Simulation summary

[r²SCAN+rVV10, against HSE06's band edges] Ca₂BiF (P2₁/c), hydrogen in an interstitial position: donor depth below Ec = 1.12 eV, EA − EV = 0.44 eV, energy separation between the deepest defect level and the nearest band edge = 0.44 eV
[r²SCAN+rVV10, against HSE06's band edges] Ta2NbCl7 (I4/mmm), Cl vacancy: donor depth below Ec = 0.71 eV, EA − EV = 1.20 eV, energy separation between the deepest defect level and the nearest band edge = 0.49 eV
[r²SCAN+rVV10, against HSE06's band edges] Cs₃TaSe₄ (Pnma), arsenic at the selenium position: donor depth below Ec = 2.78 eV, EA − EV = 1.51 eV, energy separation between the deepest defect level and the nearest band edge = 1.51 eV